When monoclinic Cr1 Mo1 O6 Sr2 (C2/m) is calculated with DFT-HSE06, the sizes of the largest moments within atomic spheres (Cr) is 2.36 μB and the sizes of the largest moments within atomic spheres (Mo) is 0.49 μB.
When Cl on O's site in delafossite CuScO2 (R-3m) (in the growth that favours it most) is calculated with r2SCAN with HSE06 band edges (remark: further charges may be stable), the formation energy with Fermi level at valence band top (charge +1) is 0.98 eV and the formation energy with Fermi level at valence band top (charge -1) is 6.55 eV.
We ran r2SCAN+rVV10 on C6H8AgBF4N4 (P-1) and found that its electrons per atom (filled shells, N 2p) is 3.4, its band centre from the valence band top (filled shells, N 2p) is -5.89 eV, its electrons per atom (filled shells, H 1s) is 0.6, its band centre from the valence band top (filled shells, H 1s) is -7.48 eV, its electrons per atom (filled shells, F 2p) is 5.6 and its band centre from the valence band top (filled shells, F 2p) is -5.18 eV.
When orthorhombic La4 O4 S1 Se2 (Amm2) is calculated with DFT-r2SCAN, the bulk over shear modulus is 2.29, the longitudinal sound speed is 4.71 km/s, the transverse sound speed is 2.47 km/s, the mean sound speed is 2.77 km/s, the Debye temperature is 300 K and the minimum lattice thermal conductivity is 0.71 W/(m K).